First-principles data

Crystal & Method & Interface separation energy [J/m^2] & Shortest interatomic distance across the interface [angstrom] & Interfacial dipole [eV] \\
\hline
spinel Co₃O₄(111)/rhombohedral Al₄C₃(0001) interface & r²SCAN+rVV10 & 1.63 & 1.79 & 0.0405 \\